Simulation summary

Calculations on SnGe5SSe5 (space group Pm) with PBEsol (remark: doubtful: it relaxed to a cell whose proportions differ from the given one's by over 8%) yield a unit-cell volume (12 atoms) of 266.4 Å³.